Al2 Nb1 Ti3 [P-3m1, no. 164] / DFT-r2SCAN (remark: the magnetic order is undecided) / largest atomic moment: 0.08 μB / magnetisation: 0.01 T / size of the spin polarisation at Fermi level: 9 % / lead of parallel spins over the best other order: 0.0 meV per magnetic atom
Pt2 Se3 Tl1 [P-3m1, no. 164], Br on the Se site (BrSe) / r2SCAN with HSE06 band edges (remark: further charges may be stable) / zero phonon line (hole capture at charge 0): 0.59 eV / relaxation energy (hole capture at charge 0): 0.21 eV / mean phonon energy (hole capture at charge 0): 15 meV / lower bound on the Huang Rhys factor (hole capture at charge 0): 14.2 / classical barrier to nonradiative capture (hole capture at charge 0): 0.18 eV / emission peak if radiative (hole capture at charge 0): 0.39 eV
ZnRhF6 [P-31c] / DFT-r2SCAN / mean on site force constant (Zn): 150 N/m / mean on site force constant (Rh): 726 N/m / mean on site force constant (F): 131 N/m
Sr2CaZn9 [R-3m] / DFT-r2SCAN / electrons per atom (filled shells, Zn 3d): 10 / band centre from the Fermi level (filled shells, Zn 3d): -7.41 eV
Sr3NpO6 [R-3] / r2SCAN+U / field gradient Vzz (Sr): -3.86 ×10²¹ V/m² / field gradient's asymmetry (Sr): 0.25 / quadrupole coupling size (Sr): 28.5 MHz / highest NQR line (Sr): 4.72 MHz
Sc1 Si4 V1 [Amm2, no. 38] / DFT-r2SCAN / density: 3.91 g/cm³ / energy above competing phases: 128 meV/atom / cohesive energy: 4.96 eV/atom / states at Fermi level: 0.16 per eV per atom
NbTi3O8 [Pmm2], neutral Nb-on-Ti antisite (site 1 of 3), 24-atom cell / vdW-DF3-opt2 / density of states within about 0.4 eV of the Fermi level: 0.546 states/eV per atom
Au1 F6 Fe1 [R-3, no. 148], (10-10) plane strained biaxially by +1.6% / LDA+U / largest spin moment on one atom: 4.132 μB
In2 Se3 [P-3m1, no. 164], (10-12) face, top layer Se, then In, from the bulk band edges / DFT-HSE06 / surface ionization energy: 6.04 eV
amorphous Si2N2O, Ga on the Si site (GaSi) / DFT-HSE06 (remark: this method missed its lab check in oxides; a learned potential made the glass; only 3 of 6 sites gave a value) / standard deviation over sites of the vertical level above valence band (charge 0 to -1): 0.39 eV
Co1 Ga1 Sc3 [Fmmm, no. 69] / DFT-r2SCAN / quadrupole coupling size (Ga): 11.4 MHz / highest NQR line (Ga): 5.77 MHz
H2 O3 P1 Rb1 [P21/c, no. 14], Ca on the Rb site (CaRb), 4e Wyckoff site, (x, y, z) = (0.05, 0.02, 0.23) / r2SCAN with HSE06 band edges / zero phonon line (hole capture at charge -1): 5.62 eV / relaxation energy (hole capture at charge -1): 2.75 eV / emission peak if radiative (hole capture at charge -1): 2.87 eV / emission width at 300 K (hole capture at charge -1): 1.00 eV
Au6 Pd1 Zn2 [C2/m, no. 12] / DFT-r2SCAN / resistivity times mean free path along worst axis: 16.0 ×10⁻¹⁶ Ω m²
Zn2Hg2SSe3 [P3m1] / HISS+SOC / electron effective mass: 0.11 electron masses
TaN (10-10) [P-62m] on top of triclinic Ca2V2O7 (001) / r2SCAN+rVV10 (remark: this method failed a lab check: work of separation) / work of separation: 2.62 J/m²
Ga2 Li2 S1 Se3 [C2, no. 5] / SevenNet-l3i5+D3(BJ) (machine-learned potential) / formation energy: -0.96 eV per atom